DFT (PBE) run on orthorhombic CeIr₂B₂ in Fddd finished: compression modulus = 190 GPa
DFT (r2SCAN) run on orthorhombic LaAuIn in Pnma finished: compression modulus = 75 GPa